With DFT (r2SCAN), we obtain for interstitial H next to interstitial H in BN in F-43m a (2+/0) charge transition level above the VBM of 1.38 eV.